With DFT (r2SCAN), we obtain for ScMgAgF$_{6}$ (space group P-31c, no. 163) a calculated band gap E$_{g}$ of 3.66 eV.
With hybrid DFT (HSE06), we obtain for ordered GaSe$_{0.75}$S$_{1.25}$ (space group P1, no. 1) a calculated band gap E$_{g}$ of 1.91 eV.